[mBEEF] Hg5Se3Te2 (No. 160): unit cell volume (hexagonal axes) = 950.3 Å³, number of formula units Z = 3
[MACE-MPA-0 (machine-learned potential)] HfSi3O8 (No. 160): unit cell volume (hexagonal axes) = 720.7 Å³, number of atoms in the cell = 36
[SG4] Hg7Al (Fm-3m): unit cell volume (Z = 4) = 706.6 Å³, volume per atom = 22.08 Å³
[r2SCAN+rVV10] Fe3Co2Ir (No. 164): unit cell volume (6 atoms) = 73.02 Å³
[r²SCAN] TaNbCN (No. 156): unit cell volume = 45.16 Å³, number of formula units Z = 1, volume per atom = 11.29 Å³
[GGA-PBEsol] MgMoN2 (P63/mmc): unit cell volume = 76.35 Å³, number of atoms in the cell = 8, volume per atom = 9.544 Å³
[r2SCAN+rVV10] PbBr3 (Pm-3m): unit cell volume (Z = 2) = 354.1 Å³, volume per atom = 44.26 Å³
[r²SCAN] Mo2CuAl5 (P-4m2): unit cell volume = 115.2 Å³, number of formula units Z = 1, volume per atom = 14.40 Å³